Task: estimate the PET-OMAD-S (machine-learned potential) result for OsO2 (P4_2/mnm).
Answer: G_VRH 83.02 GPa, isotropic Young's modulus in the Voigt–Reuss–Hill (VRH) scheme 227.3 GPa, C11 307.9 GPa, C12 280.4 GPa, C13 217.9 GPa and C33 618.4 GPa

Task: estimate the SevenNet-0 (machine-learned potential) result for BAl3As3Sb (Ima2).
Answer: G_VRH 28.36 GPa, isotropic Young's modulus in the Voigt–Reuss–Hill (VRH) scheme 74.93 GPa, Poisson's ratio (Hill) 0.321, empirical-model Hv 4.282 GPa, aggregate compressional wave velocity V_P 5.112 km s⁻¹ and transverse acoustic velocity v_T in polycrystalline form 2.624 km s⁻¹

Task: estimate the PBEsol+D3(BJ) result for zinc-blende CdSe (F-43m).
Answer: G_VRH 12.55 GPa, isotropic Young's modulus in the Voigt–Reuss–Hill (VRH) scheme 35.16 GPa, C11 66.58 GPa, C12 54.86 GPa and C44 20.78 GPa
In experiments on CdSe (F-43m), the Young's modulus is 53 GPa (film, on GaSb (211)B substrate, nanoindentation). In experiments on CdSe (P63mc), the shear modulus is 15.3 GPa.

Q: What does PET-OMAD-S (machine-learned potential) give for Ga2AlP3 (I-4m2)?
A: The G_VRH is 43.74 GPa, the isotropic Young's modulus in the Voigt–Reuss–Hill (VRH) scheme is 110.9 GPa, the C11 is 146.8 GPa, the C12 is 31.81 GPa, the C13 is 60.11 GPa and the C33 is 119.4 GPa.